Calculated properties

Formula; Symmetry; Case; Method; Result
In4AlGaN6; Pm; -; r2SCAN; lowest optical phonon frequency at Γ (imaginary shown as negative) 79.08 cm^-1
SrPdAg4; P-6m2; on the lattice of SrPdCu4; PET-OMat-S (machine-learned potential); lowest optical phonon frequency at Γ (imaginary shown as negative) -43.05 cm^-1
cryolite-type Na3VF6; -; -; r2SCAN+U; "root mean square displacement (RMSD) of Na along the crystallographic a axis at 298 K 0.126 angstrom; RMS atomic displacement (Na, b axis, 298 K) 0.114 angstrom; √⟨u_c²⟩ of Na at 298 K 0.143 angstrom; root mean square displacement (RMSD) of V along the crystallographic a axis at 298 K 0.088 angstrom; RMS atomic displacement (V, b axis, 298 K) 0.083 angstrom; √⟨u_c²⟩ of V at 298 K 0.091 angstrom"
strontium calcium molybdenum nitride Sr2CaMoN4; Pmn2_1; -; r2SCAN shifted to the HSE06 gap; "n(0) 2.28; electronic dielectric constant 5.18; refractive index n (λ = 589 nm) 2.40; long-wavelength birefringence 0.041; Δn(589 nm) 0.053; ν_d 14"
copper iron tin sulfide Cu2FeSnS4; P-42m; -; r2SCAN+U and PBEsol+U; "second-order elastic constant C11 100 GPa; second-order elastic constant C12 68.6 GPa; second-order elastic constant C13 62.2 GPa; second-order elastic constant C33 96.1 GPa; second-order elastic constant C44 40.4 GPa; second-order elastic constant C66 45.1 GPa"
InGaSSe; Pmn2_1; -; PBEsol; calculated E_gap 0.89 eV
LaZr2F11; Ibam; at 300 K; r2SCAN; "median free path of the heat carriers 1.1 nm; median v_g of heat-carrying phonons 1.8 km/s; median lifetime of heat-carrying phonons 0.70 ps"
La-Ir-Cu compound La3Ir2Cu4; C2/m; -; r2SCAN; "second-order elastic constant C11 108 GPa; second-order elastic constant C12 85.1 GPa; second-order elastic constant C13 66.9 GPa; second-order elastic constant C22 140 GPa; second-order elastic constant C23 82.2 GPa; second-order elastic constant C33 123 GPa"